Computed values

## Cd3ZnTe2Se2 (Pm)
Stillinger-Weber (force field) results
bulk modulus: 52 GPa

## Ag3BO3 (R-3c, No. 167)
r²SCAN+rVV10 results
bulk modulus: 91 GPa

## TiHfCN (P4/mmm, No. 123)
r2SCAN meta-GGA results
bulk modulus: 269 GPa

## HgCdSSe (P3m1)
MACE-MPA-0 (machine-learned potential) results
bulk modulus: 43 GPa

## L12 NbZn3 (Pm-3m)
PET-OMAD-S (machine-learned potential) results
bulk modulus: 134 GPa

## copper cobalt oxide (CuCo2O4) (I4_1/amd, No. 141)
r2SCAN meta-GGA results
bulk modulus: 218 GPa

## SrLa4Ti4O15 (P-3c1)
DFT (PBEsol) results
bulk modulus: 170 GPa

## scandium zinc aluminum oxide (Sc6ZnAlO2) (Fm-3m, No. 225)
r2SCAN meta-GGA results
bulk modulus: 110 GPa

## wurtzite InN (P6_3mc, No. 186)
GFN1-xTB (tight binding) results
bulk modulus: 77 GPa
experiment: bulk modulus = 125 GPa (wurtzite, X-ray diffraction)

## cubic BN, at 2 gigapascals
DFT (PBEsol) results
bulk modulus: 393 GPa
experiment: BN (c-BN, F-43m) at ambient pressure: bulk modulus = 377 GPa

## CsCl-type HfCo
r2SCAN meta-GGA results
bulk modulus: 152 GPa

## gold bromide (AuBr) (P4_2/ncm, No. 138)
r²SCAN+rVV10 results
bulk modulus: 21 GPa